DFT results

NaAg2LuF8 (No. 97); DFT (r2SCAN); conventional cell volume (24 atoms) 318.0 Å³
TiRhCuGa (No. 216); BEEF-vdW; unit-cell volume (Z = 4) 229.3 Å³
manganese(II) metavanadate (No. 139); DFT-PBE; volume of the conventional unit cell 1013 Å³; number of formula units Z 4; volume per atom 28.14 Å³
Cu2NiSiS3Te (No. 8); hybrid DFT (HSE06); unit cell volume 315.7 Å³; number of atoms in the cell 16; volume per atom 19.73 Å³
LuAgSSe (No. 166); hybrid DFT (HSE06); unit cell volume (hexagonal axes) 544.1 Å³; number of formula units Z 6
Li2Sr3Sn5 (No. 63); DFT (r2SCAN); cell volume V 1151 Å³; number of formula units Z 4
Sr3Cd2P4 (No. 12); PET-OMat-S+D3(BJ) (machine-learned potential); unit cell volume 432.7 Å³; number of atoms in the cell 18; volume per atom 24.04 Å³
InAlO3 (No. 161); DFT-PBEsol; unit-cell volume (hexagonal axes) 306.1 Å³; number of formula units Z 6
CuMoO4-III (P-1); DFT-PBEsol (remark: not the ground state); conventional cell volume 131.8 Å³; number of atoms in the cell 12; volume per atom 10.99 Å³
ScSe2 (No. 12); BEEF-vdW; cell volume V 266.3 Å³; number of formula units Z 4
TiMoCSi (No. 25); DFT-PBEsol; volume of the conventional unit cell (8 atoms) 104.2 Å³; volume per atom 13.02 Å³
SrNbO3 (P4/mbm); DFT (LDA); unit-cell volume 126.0 Å³; number of formula units Z 2
CsCNSe (No. 62); DFT (r2SCAN); unit-cell volume (Z = 4) 453.2 Å³
PbIn4P4Se (R3m); r2SCAN-L; unit cell volume (hexagonal axes) 841.9 Å³; number of formula units Z 3; volume per atom 28.06 Å³
Hf2ZrIn3 (No. 65); DFT-PBEsol; volume of the unit cell 251.4 Å³; number of atoms in the cell 12; volume per atom 20.95 Å³
Li2MgCdSb2 (No. 115); MACE-MPA-0+D3(BJ) (machine-learned potential); unit cell volume 139.8 Å³; number of formula units Z 1; volume per atom 23.31 Å³